With r2SCAN with HSE06 band edges, we obtain for a missing S atom in Ga4LaNaS8 in Fddd (Wyck. 32h, x/a = 0.0, y/b = 0.0, z/c = 0.58) (remark: further charges may be stable) an emission FWHM at 300 K for electron capture in charge state +1 of 0.55 eV. With r2SCAN with HSE06 band edges, we obtain for a missing S atom in sulvanite-type copper tantalum sulfide in P-43m (remark: further charges may be stable) an emission FWHM at 300 K for electron capture in charge state +1 of 0.36 eV. Calculations on a missing Sb atom in BiMgSr2Sb in Cmc2_1 with r2SCAN+rVV10 with HSE06 band edges yield an emission FWHM at 300 K for electron capture in charge state +2 of 0.28 eV. With r2SCAN with HSE06 band edges, we obtain for a substitutional Li impurity at the Ca site in collinsite (Ca2Mg(PO4)2·2H2O) (remark: further charges may be stable) an emission FWHM at 300 K for electron capture in charge state 0 of 0.97 eV. Calculations on a substitutional F impurity at the O site in ordered Hf0.5Ti0.5O2 in P-1 (2i site at (0.22, 0.08, 0.88)) with HSE06 yield an emission linewidth at 300 K for hole capture by the 0 charge state of 0.67 eV. Calculations on a substitutional Ba impurity at the Si site in α-trisilicon tetranitride (crystallographic site 6c, frac. coords. [0.08, 0.51, 0]) with r2SCAN with HSE06 band edges (remark: further charges may be stable) yield an emission FWHM at 300 K for electron capture in charge state -1 of 0.70 eV. Calculations on a missing O atom in scandium tellurate in P4_2/mnm (crystallographic site 4f, (x, y, z) = (0.29, 0.29, 0)) with r2SCAN with HSE06 band edges (remark: further charges may be stable) yield an emission FWHM at 300 K for electron capture in charge state +1 of 0.71 eV. With r2SCAN with HSE06 band edges, we obtain for a missing Sc atom in ScCa2SbO6 in P2_1/c (remark: further charges may be stable) an emission FWHM at 300 K for electron capture in charge state -2 of 0.72 eV. Calculations on a substitutional Al impurity at the Si site in β-distrontium silicate with r2SCAN with HSE06 band edges yield an emission FWHM at 300 K for electron capture in charge state 0 of 0.76 eV. Calculations on As vacancy in Be2GeSiAs4 in I-4 with r2SCAN with HSE06 band edges yield an emission linewidth at 300 K for hole capture by the -1 charge state of 0.24 eV. Calculations on a substitutional Tl impurity at the Pb site in lead fluoride sulfate in C2/c with r2SCAN with HSE06 band edges yield an emission FWHM at 300 K for electron capture in charge state 0 of 0.73 eV. Calculations on a substitutional In impurity at the Sn site in SnB2O3F2 in P31m with r2SCAN+rVV10 with HSE06 band edges yield an emission FWHM at 300 K for electron capture in charge state 0 of 0.75 eV. With r2SCAN with HSE06 band edges, we obtain for a Lu-on-Ba antisite in Lu4Ba3O9 in R32 (3a position with (x, y, z) = (0, 0, 0)) (remark: The perfect crystal gains by a distortion that a defect or a carrier set off in another calculation, so it is probably unstable at 0 K, and these numbers are for the undistorted form; From another starting structure this defect rearranged the whole cell, so a lower form exists, its energies are upper limits, and its levels may be wrong) an emission linewidth at 300 K for hole capture by the 0 charge state of 0.44 eV. With HSE06, we obtain for Mo on Zr's site in ZrMo2O8 in C2/m an emission linewidth at 300 K for hole capture by the +1 charge state of 0.70 eV. Calculations on a substitutional F impurity at the Se site in Ca2SiSe4 in Pnma (crystallographic site 4c, frac. coords. [0.41, 0.25, 0.25]) with r2SCAN+rVV10 with HSE06 band edges (remark: further charges may be stable) yield an emission linewidth at 300 K for hole capture by the -1 charge state of 0.52 eV. With r2SCAN+rVV10 with HSE06 band edges, we obtain for a substitutional Fe impurity at the Si site in SiSeS in P2_1/c an emission FWHM at 300 K for electron capture in charge state 0 of 0.35 eV. With r2SCAN with HSE06 band edges, we obtain for a substitutional Cr impurity at the Mg site in trirutile magnesium ditantalate an emission FWHM at 300 K for electron capture in charge state +2 of 0.65 eV.